- theta-Al<sub>2</sub>O<sub>3</sub>: r2SCAN meta-GGA mean linear thermal expansion at 300 K 4.5 ppm/K, mean linear thermal expansion from 300 to 1000 K 6.4 ppm/K, fully quasi harmonic thermal expansion at 300 K 4.6 ppm/K, mean Gruneisen parameter at 300 K 0.96, thermal pressure at 300 K 2.7 MPa/K, zero point swelling 0.85 % of volume; vs observed: Al2O3 (phase not stated): linear thermal expansion coefficient = 8.3 10⁻⁶/K (ceramic, 293 to 1273 K), Grüneisen parameter = 1.34 (polycrystal)
- ErCuTe2O6Cl (P21/c): r²SCAN+U field gradient Vzz (Cu) -14.1 ×10²¹ V/m², field gradient's asymmetry (Cu) 0.14, quadrupole coupling size (Cu) 74.8 MHz, highest NQR line (Cu) 37.5 MHz, field gradient Vzz (Cl) 2.71 ×10²¹ V/m², field gradient's asymmetry (Cl) 0.95
- In2VAsO8 (Amm2): DFT (PBEsol) static dielectric constant 9.4
- BaAu<sub>3</sub> (R-3m, #166): r2SCAN meta-GGA states at the Fermi level 0.26 per eV per atom